DFT results

Ba3Y2F12 [P4/mbm]
functional: DFT (r2SCAN)
S$_{vib}$ at 50 K: 53 J/(mol K)
S$_{vib}$ at 100 K: 158 J/(mol K)
S$_{vib}$ at 200 K: 352 J/(mol K)
S$_{vib}$ at 298 K: 495 J/(mol K)
S$_{vib}$ at 600 K: 774 J/(mol K)
S$_{vib}$ at 1000 K: 986 J/(mol K)

monoclinic GaMnCaSrO$_{5}$ [C2, No. 5]
functional: r2SCAN+U
S$_{vib}$ at 50 K: 9.9 J/(mol K)
S$_{vib}$ at 100 K: 45.0 J/(mol K)
S$_{vib}$ at 200 K: 123.3 J/(mol K)
S$_{vib}$ at 298 K: 189.0 J/(mol K)
S$_{vib}$ at 600 K: 326.7 J/(mol K)
S$_{vib}$ at 1000 K: 436.5 J/(mol K)

ZnP [P-1]
functional: DFT (r2SCAN)
S$_{vib}$ at 50 K: 7.8 J/(mol K)
S$_{vib}$ at 100 K: 21.8 J/(mol K)
S$_{vib}$ at 200 K: 45.2 J/(mol K)
S$_{vib}$ at 298 K: 62.2 J/(mol K)
S$_{vib}$ at 600 K: 95.0 J/(mol K)
S$_{vib}$ at 1000 K: 120.2 J/(mol K)

rhombohedral Ba$_{3}$TeO$_{6}$ [R$\bar{3}$, No. 148]
functional: DFT (r2SCAN)
S$_{vib}$ at 50 K: 30 J/(mol K)
S$_{vib}$ at 100 K: 87 J/(mol K)
S$_{vib}$ at 200 K: 185 J/(mol K)
S$_{vib}$ at 298 K: 261 J/(mol K)
S$_{vib}$ at 600 K: 418 J/(mol K)
S$_{vib}$ at 1000 K: 541 J/(mol K)

Ba4SnP4 [P42/nmc]
functional: r2SCAN+rVV10
S$_{vib}$ at 50 K: 60.3 J/(mol K)
S$_{vib}$ at 100 K: 150.3 J/(mol K)
S$_{vib}$ at 200 K: 278.1 J/(mol K)
S$_{vib}$ at 298 K: 361.8 J/(mol K)
S$_{vib}$ at 600 K: 514.8 J/(mol K)
S$_{vib}$ at 1000 K: 628.2 J/(mol K)

β-PrZnPO [R-3m]
functional: DFT (r2SCAN)
S$_{vib}$ at 50 K: 9.2 J/(mol K)
S$_{vib}$ at 100 K: 33.2 J/(mol K)
S$_{vib}$ at 200 K: 77.6 J/(mol K)
S$_{vib}$ at 298 K: 110.8 J/(mol K)
S$_{vib}$ at 600 K: 176.0 J/(mol K)
S$_{vib}$ at 1000 K: 226.0 J/(mol K)

hexagonal Al$_{5}$Ba$_{4}$ [P6$_{3}$/mmc, No. 194]
functional: DFT (r2SCAN)
S$_{vib}$ at 50 K: 56.7 J/(mol K)
S$_{vib}$ at 100 K: 143.1 J/(mol K)
S$_{vib}$ at 200 K: 269.1 J/(mol K)
S$_{vib}$ at 298 K: 352.8 J/(mol K)
S$_{vib}$ at 600 K: 505.8 J/(mol K)
S$_{vib}$ at 1000 K: 619.2 J/(mol K)

C3H9AlCl3P [P21/m]
functional: r2SCAN+rVV10
S$_{vib}$ at 50 K: 42 J/(mol K)
S$_{vib}$ at 100 K: 105 J/(mol K)
S$_{vib}$ at 200 K: 207 J/(mol K)
S$_{vib}$ at 298 K: 282 J/(mol K)
S$_{vib}$ at 600 K: 454 J/(mol K)
S$_{vib}$ at 1000 K: 612 J/(mol K)

hexagonal InBeLa$_{3}$S$_{7}$ [P6$_{3}$, No. 173]
functional: DFT (r2SCAN)
S$_{vib}$ at 50 K: 42 J/(mol K)
S$_{vib}$ at 100 K: 125 J/(mol K)
S$_{vib}$ at 200 K: 270 J/(mol K)
S$_{vib}$ at 298 K: 374 J/(mol K)
S$_{vib}$ at 600 K: 572 J/(mol K)
S$_{vib}$ at 1000 K: 724 J/(mol K)

tetragonal Cu$_{2}$CaSrF$_{8}$ [I$\bar{4}$, No. 82]
functional: DFT (r2SCAN)
S$_{vib}$ at 50 K: 31 J/(mol K)
S$_{vib}$ at 100 K: 98 J/(mol K)
S$_{vib}$ at 200 K: 227 J/(mol K)
S$_{vib}$ at 298 K: 324 J/(mol K)
S$_{vib}$ at 600 K: 517 J/(mol K)
S$_{vib}$ at 1000 K: 667 J/(mol K)

Sc11Ge10 [I4/mmm]
functional: DFT (r2SCAN)
S$_{vib}$ at 50 K: 50 J/(mol K)
S$_{vib}$ at 100 K: 206 J/(mol K)
S$_{vib}$ at 200 K: 479 J/(mol K)
S$_{vib}$ at 298 K: 670 J/(mol K)
S$_{vib}$ at 600 K: 1023 J/(mol K)
S$_{vib}$ at 1000 K: 1287 J/(mol K)

UPtGa [P-62m]
functional: DFT (r2SCAN)
S$_{vib}$ at 50 K: 19.2 J/(mol K)
S$_{vib}$ at 100 K: 53.1 J/(mol K)
S$_{vib}$ at 200 K: 98.7 J/(mol K)
S$_{vib}$ at 298 K: 127.5 J/(mol K)
S$_{vib}$ at 600 K: 179.1 J/(mol K)
S$_{vib}$ at 1000 K: 217.2 J/(mol K)

Mn2SnO4 [Imma]
functional: r2SCAN+U
S$_{vib}$ at 50 K: 8.4 J/(mol K)
S$_{vib}$ at 100 K: 32.9 J/(mol K)
S$_{vib}$ at 200 K: 91.0 J/(mol K)
S$_{vib}$ at 298 K: 140.7 J/(mol K)
S$_{vib}$ at 600 K: 248.5 J/(mol K)
S$_{vib}$ at 1000 K: 334.6 J/(mol K)

monoclinic SnHgCu$_{2}$Te$_{2}$S$_{2}$ [C2, No. 5]
functional: r2SCAN+rVV10
S$_{vib}$ at 50 K: 60.8 J/(mol K)
S$_{vib}$ at 100 K: 138.4 J/(mol K)
S$_{vib}$ at 200 K: 249.6 J/(mol K)
S$_{vib}$ at 298 K: 323.2 J/(mol K)
S$_{vib}$ at 600 K: 459.2 J/(mol K)
S$_{vib}$ at 1000 K: 560.0 J/(mol K)

PbCl2-type BaF$_{2}$
functional: DFT (r2SCAN)
S$_{vib}$ at 50 K: 10.5 J/(mol K)
S$_{vib}$ at 100 K: 33.0 J/(mol K)
S$_{vib}$ at 200 K: 71.7 J/(mol K)
S$_{vib}$ at 298 K: 98.7 J/(mol K)
S$_{vib}$ at 600 K: 149.1 J/(mol K)
S$_{vib}$ at 1000 K: 186.9 J/(mol K)
lab value: BaF2 (Fm-3m): standard entropy = 96.4 J/(mol K) (298 K)

tetragonal ZnSiN$_{2}$ [I$\bar{4}$2d, No. 122]
functional: DFT (r2SCAN)
S$_{vib}$ at 50 K: 2.0 J/(mol K)
S$_{vib}$ at 100 K: 10.4 J/(mol K)
S$_{vib}$ at 200 K: 32.0 J/(mol K)
S$_{vib}$ at 298 K: 53.6 J/(mol K)
S$_{vib}$ at 600 K: 106.4 J/(mol K)
S$_{vib}$ at 1000 K: 153.2 J/(mol K)

α-CaZn$_{2}$P$_{2}$O$_{8}$
functional: DFT (r2SCAN)
S$_{vib}$ at 50 K: 18 J/(mol K)
S$_{vib}$ at 100 K: 66 J/(mol K)
S$_{vib}$ at 200 K: 161 J/(mol K)
S$_{vib}$ at 298 K: 239 J/(mol K)
S$_{vib}$ at 600 K: 417 J/(mol K)
S$_{vib}$ at 1000 K: 569 J/(mol K)

rhombohedral NiZnSr$_{3}$O$_{6}$ [R$\bar{3}$c, No. 167]
functional: r2SCAN+U
S$_{vib}$ at 50 K: 13 J/(mol K)
S$_{vib}$ at 100 K: 58 J/(mol K)
S$_{vib}$ at 200 K: 157 J/(mol K)
S$_{vib}$ at 298 K: 240 J/(mol K)
S$_{vib}$ at 600 K: 410 J/(mol K)
S$_{vib}$ at 1000 K: 547 J/(mol K)

tetragonal PdLa$_{2}$BaO$_{5}$ [P4/mbm, No. 127]
functional: DFT (r2SCAN)
S$_{vib}$ at 50 K: 24.3 J/(mol K)
S$_{vib}$ at 100 K: 78.3 J/(mol K)
S$_{vib}$ at 200 K: 174.6 J/(mol K)
S$_{vib}$ at 298 K: 246.6 J/(mol K)
S$_{vib}$ at 600 K: 390.6 J/(mol K)
S$_{vib}$ at 1000 K: 502.2 J/(mol K)

Fe2As [P4/nmm]
functional: DFT (r2SCAN)
S$_{vib}$ at 50 K: 8.1 J/(mol K)
S$_{vib}$ at 100 K: 30.6 J/(mol K)
S$_{vib}$ at 200 K: 70.2 J/(mol K)
S$_{vib}$ at 298 K: 97.2 J/(mol K)
S$_{vib}$ at 600 K: 147.9 J/(mol K)
S$_{vib}$ at 1000 K: 185.7 J/(mol K)

lanthanum orthoferrite (FeLaO$_{3}$)
functional: r2SCAN+U
S$_{vib}$ at 50 K: 7.0 J/(mol K)
S$_{vib}$ at 100 K: 27.5 J/(mol K)
S$_{vib}$ at 200 K: 72.0 J/(mol K)
S$_{vib}$ at 298 K: 109.5 J/(mol K)
S$_{vib}$ at 600 K: 187.0 J/(mol K)
S$_{vib}$ at 1000 K: 249.0 J/(mol K)

triclinic NaI·2H$_{2}$O [P$\bar{1}$, No. 2]
functional: r2SCAN+rVV10
S$_{vib}$ at 50 K: 28.0 J/(mol K)
S$_{vib}$ at 100 K: 66.4 J/(mol K)
S$_{vib}$ at 200 K: 129.6 J/(mol K)
S$_{vib}$ at 298 K: 176.0 J/(mol K)
S$_{vib}$ at 600 K: 272.8 J/(mol K)
S$_{vib}$ at 1000 K: 352.0 J/(mol K)
lab value: standard entropy = 196 J/(mol K) for NaI(H2O)2 (298 K)

trigonal ZnS [P3m1, No. 156]
functional: DFT (r2SCAN)
S$_{vib}$ at 50 K: 5.8 J/(mol K)
S$_{vib}$ at 100 K: 18.2 J/(mol K)
S$_{vib}$ at 200 K: 41.2 J/(mol K)
S$_{vib}$ at 298 K: 58.4 J/(mol K)
S$_{vib}$ at 600 K: 91.4 J/(mol K)
S$_{vib}$ at 1000 K: 116.4 J/(mol K)
lab value: ZnS (phase not stated): standard entropy = 57.7 J/(mol K) (298 K)

tetragonal YBaSe$_{2}$F [P4/mmm, No. 123]
functional: r2SCAN+rVV10
S$_{vib}$ at 50 K: 39.0 J/(mol K)
S$_{vib}$ at 100 K: 91.0 J/(mol K)
S$_{vib}$ at 200 K: 162.0 J/(mol K)
S$_{vib}$ at 298 K: 208.0 J/(mol K)
S$_{vib}$ at 600 K: 292.5 J/(mol K)
S$_{vib}$ at 1000 K: 355.5 J/(mol K)

CuSeO4·H2O [P-1]
functional: DFT (r2SCAN)
S$_{vib}$ at 50 K: 12.6 J/(mol K)
S$_{vib}$ at 100 K: 43.2 J/(mol K)
S$_{vib}$ at 200 K: 102.6 J/(mol K)
S$_{vib}$ at 298 K: 153.9 J/(mol K)
S$_{vib}$ at 600 K: 267.3 J/(mol K)
S$_{vib}$ at 1000 K: 365.4 J/(mol K)

monoclinic CdSiAsP [Cc, No. 9]
functional: DFT (r2SCAN)
S$_{vib}$ at 50 K: 15.6 J/(mol K)
S$_{vib}$ at 100 K: 41.2 J/(mol K)
S$_{vib}$ at 200 K: 86.0 J/(mol K)
S$_{vib}$ at 298 K: 118.8 J/(mol K)
S$_{vib}$ at 600 K: 184.0 J/(mol K)
S$_{vib}$ at 1000 K: 234.0 J/(mol K)

rhombohedral Sr$_{2}$OCN$_{2}$ [R$\bar{3}$m, No. 166]
functional: DFT (r2SCAN)
S$_{vib}$ at 50 K: 12.0 J/(mol K)
S$_{vib}$ at 100 K: 41.4 J/(mol K)
S$_{vib}$ at 200 K: 98.4 J/(mol K)
S$_{vib}$ at 298 K: 141.6 J/(mol K)
S$_{vib}$ at 600 K: 228.0 J/(mol K)
S$_{vib}$ at 1000 K: 298.2 J/(mol K)

monoclinic MnAg$_{2}$P$_{2}$S$_{6}$ [C2/c, No. 15]
functional: r2SCAN+rVV10
S$_{vib}$ at 50 K: 51 J/(mol K)
S$_{vib}$ at 100 K: 123 J/(mol K)
S$_{vib}$ at 200 K: 245 J/(mol K)
S$_{vib}$ at 298 K: 336 J/(mol K)
S$_{vib}$ at 600 K: 513 J/(mol K)
S$_{vib}$ at 1000 K: 649 J/(mol K)

tetragonal Ca$_{8}$P$_{5}$Cl [I$\bar{4}$, No. 82]
functional: DFT (r2SCAN)
S$_{vib}$ at 50 K: 31 J/(mol K)
S$_{vib}$ at 100 K: 126 J/(mol K)
S$_{vib}$ at 200 K: 304 J/(mol K)
S$_{vib}$ at 298 K: 428 J/(mol K)
S$_{vib}$ at 600 K: 662 J/(mol K)
S$_{vib}$ at 1000 K: 839 J/(mol K)

orthorhombic Ga$_{2}$Se$_{3}$
functional: r2SCAN+rVV10
S$_{vib}$ at 50 K: 24.5 J/(mol K)
S$_{vib}$ at 100 K: 67.0 J/(mol K)
S$_{vib}$ at 200 K: 134.0 J/(mol K)
S$_{vib}$ at 298 K: 179.5 J/(mol K)
S$_{vib}$ at 600 K: 263.5 J/(mol K)
S$_{vib}$ at 1000 K: 327.0 J/(mol K)
lab value: Ga2Se3 (α, F-43m): standard entropy = 180 J/(mol K) (298 K)

orthorhombic CoP [Pnma, No. 62]
functional: DFT (r2SCAN)
S$_{vib}$ at 50 K: 1.4 J/(mol K)
S$_{vib}$ at 100 K: 8.4 J/(mol K)
S$_{vib}$ at 200 K: 27.4 J/(mol K)
S$_{vib}$ at 298 K: 43.2 J/(mol K)
S$_{vib}$ at 600 K: 75.4 J/(mol K)
S$_{vib}$ at 1000 K: 100.2 J/(mol K)
lab value: standard entropy = 43.9 J/(mol K) (298 K)

tetragonal BeLiP [P4/nmm, No. 129]
functional: DFT (r2SCAN)
S$_{vib}$ at 50 K: 1.2 J/(mol K)
S$_{vib}$ at 100 K: 8.4 J/(mol K)
S$_{vib}$ at 200 K: 32.1 J/(mol K)
S$_{vib}$ at 298 K: 53.4 J/(mol K)
S$_{vib}$ at 600 K: 99.9 J/(mol K)
S$_{vib}$ at 1000 K: 136.5 J/(mol K)